Calculated properties

formula; symmetry; functional; remark; result
AuBiTe; C2/c; r2SCAN+D3(BJ)-ATM; -; "cell volume 688.6 Å³; number of atoms in the cell 24"
LiPd; P-6m2; WC; -; "unit cell volume (Z = 1) 27.09 Å³; volume per atom 13.54 Å³"
Ni3Fe2; #65; r2SCAN; -; "conventional cell volume 220.8 Å³; number of atoms in the cell 20"
Bi4Mo12W30Rb; #69; r2SCAN; -; "unit cell volume 3388 Å³; number of atoms in the cell 188"
beta′-ZnAg; -; rVV10; -; "cell volume V 32.93 Å³; number of formula units Z 1"
Nb2NaKTe4; #164; r2SCAN+rVV10; -; "unit cell volume (8 atoms) 211.8 Å³; volume per atom 26.47 Å³"
Mn4Sr7O13; #14; r2SCAN+U; -; cell volume V (Z = 2) 676.8 Å³
AlLaO3; #156; revPBE; doubtful: it relaxed to a cell whose proportions differ from the given one's by over 8%; "unit cell volume 72.57 Å³; number of formula units Z 1"
L12 Ag3Mg; #221; PBEsol; -; "cell volume 67.93 Å³; number of atoms in the cell 4"
AuPdSn; P4/nmm; PBEsol; -; cell volume (6 atoms) 110.9 Å³
TaW4Ru; P4mm; revTPSS; -; conventional cell volume (6 atoms) 93.78 Å³
GaAl2PSb2; P3m1; MS-B86bl; -; "cell volume V 161.5 Å³; number of formula units Z 1; volume per atom 26.91 Å³"
IrSb2; Pa-3; PBE; -; "conventional cell volume 273.1 Å³; number of atoms in the cell 12"
Li3Mg2IrO6; C2/m; r2SCAN; -; "unit-cell volume 220.1 Å³; number of formula units Z 2"
Al3InSe4; Pm-3m; HSE06; -; "conventional cell volume 171.6 Å³; number of atoms in the cell 8"
BiSb3Te6; #44; PET-OMAD-S (machine-learned potential); -; "cell volume V 622.9 Å³; number of atoms in the cell 20; volume per atom 31.14 Å³"